When wurtzite MgTe in P63mc is calculated with PBEsol, the cell volume (Z = 2) is 133.6 Å³.
We ran r2SCAN on In<sub>2</sub>O<sub>3</sub> (indium oxide) in No. 12 and found that its unit-cell volume is 264.0 Å³ and its number of formula units Z is 4.
When LiAuC<sub>2</sub> in No. 187 is calculated with LDA, the volume of the unit cell (4 atoms) is 59.09 Å³.
We ran PBEsol on ZrW<sub>2</sub>HfC<sub>4</sub> in No. 12 and found that its unit-cell volume is 178.8 Å³ and its number of formula units Z is 2.
We ran r2SCAN on Ba<sub>2</sub>AgAuBi<sub>2</sub> in No. 187 and found that its unit cell volume is 200.8 Å³ and its number of atoms in the cell is 6.
We ran PBEsol on ZnAl<sub>2</sub>SnAs<sub>4</sub> in No. 121 and found that its unit cell volume (Z = 2) is 382.1 Å³.
We ran r2SCAN+rVV10 on KNa<sub>3</sub>Al<sub>4</sub>Se<sub>6</sub> in No. 12 and found that its unit cell volume is 693.0 Å³ and its number of atoms in the cell is 28.
We ran PET-OMat-S (machine-learned potential) on rock-salt rubidium hydride and found that its unit cell volume (Z = 4) is 221.6 Å³ and its volume per atom is 27.70 Å³.
We ran PBEsol on Co<sub>3</sub>Ru in No. 187 and found that its conventional cell volume (Z = 1) is 44.75 Å³.
When C40 vanadium disilicide in No. 180 is calculated with vdW-DF-cx, the volume of the conventional unit cell (Z = 3) is 114.5 Å³ and the volume per atom is 12.72 Å³.
When SeP<sub>2</sub>O<sub>6</sub>F<sub>2</sub> in No. 147 is calculated with SevenNet-l3i5+D3(BJ) (machine-learned potential), the unit cell volume (11 atoms) is 147.6 Å³ and the volume per atom is 13.42 Å³.
When LiClO4·3H2O in P63mc is calculated with r2SCAN+rVV10, the unit cell volume (Z = 2) is 260.4 Å³ and the volume per atom is 8.680 Å³.
When CaNiPN in No. 129 is calculated with r2SCAN, the unit cell volume is 107.5 Å³, the number of atoms in the cell is 8 and the volume per atom is 13.44 Å³.
When RbTlSc2Te4 in P-6m2 is calculated with SevenNet-0 (machine-learned potential), the unit-cell volume is 268.3 Å³, the number of atoms in the cell is 8 and the volume per atom is 33.54 Å³.
When VNi<sub>2</sub>Si<sub>3</sub> in No. 115 is calculated with HSE06, the volume of the conventional unit cell is 78.56 Å³ and the number of atoms in the cell is 6.
When HfNbN<sub>2</sub> in No. 12 is calculated with PET-MAD-S 1.6 (machine-learned potential), the unit cell volume (Z = 4) is 177.3 Å³ and the volume per atom is 11.08 Å³.
We ran r2SCAN on YTeSe in No. 129 and found that its unit cell volume is 158.5 Å³ and its number of atoms in the cell is 6.
When MgCd<sub>3</sub>O<sub>4</sub> in No. 115 is calculated with r2SCAN, the cell volume is 121.5 Å³ and the number of atoms in the cell is 8.
When In<sub>4</sub>AlP<sub>4</sub>Bi in No. 44 is calculated with optB86b-vdW, the unit cell volume is 538.8 Å³ and the number of formula units Z is 2.
When 2H-copper aluminum oxide in No. 194 is calculated with r2SCAN, the unit cell volume is 79.17 Å³ and the number of atoms in the cell is 8.
We ran r2SCAN+rVV10 on L12 trinickel silicide and found that its volume of the conventional unit cell (4 atoms) is 41.26 Å³.
We ran r2SCAN on Ca<sub>3</sub>Ag<sub>2</sub>Ge<sub>4</sub> in No. 12 and found that its conventional cell volume (18 atoms) is 398.9 Å³.
When NaMgN in P4/nmm is calculated with r2SCAN+rVV10, the unit cell volume is 80.58 Å³, the number of atoms in the cell is 6 and the volume per atom is 13.43 Å³.
We ran MACE-MPA-0 (machine-learned potential) on RuNi<sub>3</sub>Cu<sub>4</sub> in No. 35 and found that its unit cell volume (Z = 2) is 190.5 Å³.